DFT results

Within r2SCAN meta-GGA, the neutral point defect V_Ti in Ti3O3N2 [Cmcm, No. 63] (Ti-rich growth conditions, 4c site at fractional coordinates (0, 0.2, 0.25)) is found to have a change of net moment of 0.0 μB. Within r2SCAN meta-GGA, NaRu2P2 [I4/mmm, No. 139] is found to have a colour CIELAB (L*) of 72, a colour CIELAB (a*) of -6, a colour CIELAB (b*) of 3 and a colour CIELAB (C*) of 7. SnVO4 [I41md] was studied in r²SCAN+U shifted to the HSE06 gap, where its refractive index at 589 nm (across c) equals 2.35 and its refractive index at 589 nm (along c) equals 2.40. Hf3CuSi3 [C2/m, No. 12] was studied in r2SCAN meta-GGA, where its reflectance (450 nm) equals 45 %, its reflectance (550 nm) equals 49 %, its reflectance (633 nm) equals 53 % and its reflectance (650 nm) equals 53 %. LaCuTeS [P2_1/c, No. 14] was studied in r²SCAN+SOC (remark: The undoped crystal's own electrons and holes change the coefficient by 10 μV/K or more up to 10¹⁸ per cm³ at 600 K and up to 10¹⁹ at 900 K, and the second set's often at heavier doping and lower temperature too. Those values hang on the gap, and on giving electrons and holes the same relaxation time. r2SCAN usually makes a gap too narrow. HSE06 gives these bands a gap of 0.87 eV), where its undoped Seebeck coefficient (best conducting, 300 K) equals -276 μV/K, its undoped Seebeck coefficient (best conducting, 600 K) equals -211 μV/K, its undoped Seebeck coefficient (best conducting, 900 K) equals -158 μV/K, its undoped Seebeck coefficient (second, 300 K) equals 152 μV/K, its undoped Seebeck coefficient (second, 600 K) equals 38 μV/K and its undoped Seebeck coefficient (second, 900 K) equals 8 μV/K. In the lab, Al0.40In0.60N (alloy, P63mc) shows an optical gap of 2.3 eV (film, 298 K, apparent gap, high residual carrier concentration, optical transmittance). Within sX-LDA, In3Al2N5 [Imm2] is found to have a calculated smallest direct gap of 1.392 eV. Within DFT (PBEsol), MgZn5Te6 [P3m1, No. 156] ((10-10) plane strained biaxially by -0.8%) (remark: without LO-TO splitting) is found to have a highest zone-center phonon frequency of 292 cm-1. Within rVV10, Hf2TaSe3Te3 [P3m1, No. 156] ((0001) plane strained biaxially by -4.5%) is found to have a volume of 25.6 Å³/atom. CuAlSnS4 [Imma] was studied in r2SCAN meta-GGA, where its mean electron effective mass equals 0.74 m_e. ScMoN2 [P3m1, No. 156] was studied in r2SCAN meta-GGA, where its net magnetic moment equals 0.00 μB/atom. Within HSE06 hybrid DFT, Ru on La's site in amorphous La2O3 (remark: this method missed its lab check; a learned potential made the glass) is found to have a standard deviation over sites of the vertical level above valence band (charge -1 to 0) of 0.19 eV. NbNi2Pt6 [C2/m] was studied in r2SCAN meta-GGA, where its quadrupole coupling size (Ni) equals 21.1 MHz and its highest NQR line (Ni) equals 11.0 MHz.